Simulation summary

We ran DFT-r2SCAN on BaNdInO4 (P21/c, #14) and found that its electronic contribution to the dielectric constant from r2SCAN is 4.19.
When chalcopyrite ZnGeP2 is calculated with DFT-r2SCAN, the electronic contribution to the dielectric constant from r2SCAN is 10.55. In the lab, it shows an electronic permittivity of 10.07 (chalcopyrite).
We ran DFT-r2SCAN on NaBi3S5 (C2/c, #15) and found that its electronic contribution to the dielectric constant from r2SCAN is 9.84.
We ran DFT-r2SCAN on Na2CuP (Cmcm, #63) and found that its electronic contribution to the dielectric constant from r2SCAN is 8.81.
We ran DFT-r2SCAN on Rh2O3(II)-type In2O3 and found that its electronic contribution to the dielectric constant from r2SCAN is 4.68. As measured, In2O3 (Ia-3) has an electronic permittivity of 4.08 (single crystal).
We ran DFT-r2SCAN on Hg2GeTe4 (I-4, #82) and found that its electronic contribution to the dielectric constant from r2SCAN is 13.22.
We ran DFT-r2SCAN on Zn3In2Te6 (R3, #146) and found that its electronic contribution to the dielectric constant from r2SCAN is 8.26.
We ran DFT-r2SCAN on PbAl2O4 (Ama2, #40) and found that its electronic contribution to the dielectric constant from r2SCAN is 3.47.
When GeO (P212121, #19) is calculated with DFT-r2SCAN, the electronic contribution to the dielectric constant from r2SCAN is 6.38.
When LuHf2O5I (P21/c, #14) is calculated with DFT-r2SCAN, the electronic contribution to the dielectric constant from r2SCAN is 4.52.
We ran DFT-r2SCAN on Cs2S5 (P212121, #19) and found that its electronic contribution to the dielectric constant from r2SCAN is 3.79.
We ran DFT-r2SCAN on Ca6Dy4As6S3 (C2/m, #12) and found that its electronic contribution to the dielectric constant from r2SCAN is 9.06.
When ZnTe (F-43m) is calculated with DFT-r2SCAN, the electronic contribution to the dielectric constant from r2SCAN is 7.83. Experimentally, ZnTe (F-43m) has an electronic permittivity of 7.28 (300 K).
When Mg2Al2S5 (P-3m1) is calculated with DFT-r2SCAN, the electronic contribution to the dielectric constant from r2SCAN is 4.58.
When Na2Ca2Si5O13 (P-1) is calculated with DFT-r2SCAN, the electronic contribution to the dielectric constant from r2SCAN is 2.55.